Computed values

When Ga12Sn3Sb6TeS2 (space group Fmm2, No. 42) is calculated with r²SCAN, the cell volume V (Z = 4) is 2671 Å³.
When zinc-blende GaAs is calculated with revPBE+D3, the cell volume V is 180.3 Å³ and the number of formula units Z is 4.
We ran r²SCAN on Nb5Ge (space group Cmmm) and found that its cell volume V (Z = 2) is 209.5 Å³.
When NbO (space group R-3m) is calculated with rev-vdW-DF2, the cell volume V (hexagonal axes, 6 atoms) is 65.33 Å³ and the volume per atom is 10.89 Å³.